LDA gives Heusler TiRu2Ga [Fm-3m] a min. optical phonon freq. at Γ (imag. as negative) of 189.5 1/cm.
r²SCAN+rVV10 predicts that Al (111) on Nb (100), fit 3 has a separation work of 3.55 J m⁻², a shortest interfacial contact distance of 2.64 Å and a work function difference (film minus the substrate) of 0.436 eV.
r²SCAN predicts that Ba₂Mg₄AgGe₃ [P4̄m2] has a Ba 5d contribution to N(EF) in states per eV per Ba atom of 0.23, an Ag 4d contribution to N(EF) in states per eV per Ag atom of 0.017, a Ge 4s contribution to N(EF) in states per eV per Ge atom of 0.012 and a Ge 4p contribution to N(EF) in states per eV per Ge atom of 0.34.
r²SCAN+D4 gives Bi₂Pt₃Te₄ [P3̄m1] a volume per atom of 25.6 Å³ per atom.
r²SCAN gives AlB3N3P [Cm] a heat of formation of -0.76 eV/atom.
r²SCAN predicts that Y2Mg3Ag2 [C2/m] has an occupation n_4d per Y atom of 2.4, a centroid of the occupied Y 4d PDOS (EF = 0) of -1.53 eV, an occupation n_4d per Ag atom of 9.8 and a centroid of the occupied Ag 4d PDOS (EF = 0) of -5.43 eV.
r²SCAN gives Ba₂Au₃Ga₄Sn [P4̄m2] a heat of formation of -0.60 eV/atom.
r²SCAN+rVV10 with HSE06 band edges predicts that VP (101̄0) on a cubic CdSe (110) substrate, fit 2 (remark: this method failed a lab check: a barrier's change between two metals on one substrate) has an electron barrier height of -0.0489 eV and a hole barrier height of 1.44 eV.
r²SCAN with HSE06 band edges gives Ni on Ge's site in zinc-blende GeSi [F-43m] (remark: further charges may be stable) a zero-phonon line (ZPL) for electron capture at q = 0 of 0.56 eV, a relaxation energy for electron capture in charge state 0 of 0.16 eV, an average vibrational quantum for electron capture by a centre of charge 0 of 32 meV, a Huang–Rhys factor (lower bound) for electron capture in the 0 charge state of 5.1, a classical ΔEb for nonradiative electron capture at charge 0 of 0.24 eV and a luminescence band maximum for radiative capture of an electron by the defect with charge 0 of 0.39 eV.
LDA gives Ru₅Pb₃ [Cmmm] a density of states within about 0.2 eV of the Fermi energy of 1.107 states/eV per atom, a spin polarization near the Fermi level of -25.67 % and a maximum local spin moment of 0.620 Bohr magnetons.
r²SCAN shifted to the HSE06 gap predicts that Rb₂TlNpO₆ [I4/mmm] has an ordinary refractive index at 589 nm of 2.10 and a nc(589 nm) of 2.16.
HSE06 gives AgIn₂I₃ [Pnma] a calculated Eg (direct) of 2.56 eV and a bandgap calculated with spin–orbit coupling (SOC) of 2.34 eV.
r²SCAN+U gives Zr₂MoO₆ [P1̄] (at T = 600 K) a median mean free path of heat carriers of 20 nm, a median vg of heat-carrying phonons of 4.1 km s⁻¹ and a median relaxation time of heat-carrying phonons of 4.4 ps.
r²SCAN+U predicts that CsTiF₄ [P4/nmm] (at T = 300 K) has a frequency at 50% cumulative lattice thermal conductivity for 100 nm grains of 254 1/cm and a frequency at 90% cumulative lattice thermal conductivity for 100 nm grains of 389 1/cm.
r²SCAN+U gives LiNpO₂(AsO₄) [P1̄] an electric field gradient (EFG) Vzz at lithium nuclei of -0.081 ×10²¹ V/m², a quadrupole asymmetry parameter for lithium of 0.94, a magnitude of the Li quadrupole coupling constant of 0.078 MHz, a highest zero-field quadrupole resonance frequency of the Li nuclei of 0.044 MHz, an electric field gradient (EFG) Vzz at arsenic nuclei of -1.35 ×10²¹ V/m² and a quadrupole asymmetry parameter for arsenic of 0.10.
LDA predicts that C11b Cr₂Al has a min. optical phonon freq. at Γ (imag. as negative) of 234.1 1/cm.
r²SCAN + SOC gives n-type conduction in Sc₃OsC₄ [C2/m] (remark: The undoped crystal's own electrons and holes change the coefficient by 10 μV/K or more up to 10²¹ per cm³ at 300 K, up to 10²¹ at 600 K and up to 10²¹ at 900 K, and the second set's often at heavier doping and lower temperature too. Those values, of which some even have their sign reversed, hang on the overlap, and on giving electrons and holes the same relaxation time. r2SCAN can close a real gap. HSE06 gives these bands no gap) a Seebeck coefficient at 300 K and a carrier concentration of 1e+18 cm⁻³ of 15 μV K⁻¹, a Seebeck coefficient at 300 K and a carrier concentration of 1e+19 cm⁻³ of 15 μV K⁻¹, a Seebeck coefficient at 300 K and a carrier concentration of 1e+20 cm⁻³ of 15 μV K⁻¹ and a Seebeck coefficient at 300 K and a carrier concentration of 1e+21 cm⁻³ of 13 μV K⁻¹.
r²SCAN+rVV10 with HSE06 band edges gives InP (110) on top of Bi₂O₂Te (103) a VBO (film relative to the substrate) of -0.382 eV and a CBO (film relative to the substrate) of 0.798 eV.
r²SCAN predicts that Pd5Ag2Zn [I4/mmm] has a volume per atom of 15.3 Å³ per atom.
r²SCAN+rVV10 predicts that Ca₂Bi [P4/nmm] has a small-sphere absorption in water over the 400–700 nm range of 7.5 μm²/μm³ and a small-sphere absorption in water over the 700–1350 nm range of 3.2 μm²/μm³.
r²SCAN+SOC gives the PdAg₈(100) surface [I4/mmm] (t_film = 8.6 Å) (remark: doubtful: it includes the strain energy of another functional's geometry) an E_surf of 1.13 J m⁻².
r²SCAN predicts that B2 RhBe has a C11 of 406 GPa, a C12 of 136 GPa and a C44 of 100 GPa.
r²SCAN predicts that CaMg3Si4O12 [C2] has a maximum longitudinal piezoelectric coefficient e33* of 0.35 C/m2, a largest longitudinal piezoelectric charge coefficient of 2.2 pC/N, a largest piezoelectric shear constant d of 3.4 pC/N, an abs(dh) of 1.4 pC/N, a largest longitudinal piezoelectric voltage constant of 32.8 mV m/N and a maximum k_t² of 1.1 %.
r²SCAN gives Ca₇Zr(BO₃)₆ [R3̄] an elastic shear modulus of 35 GPa and a modulus of elasticity of 96 GPa.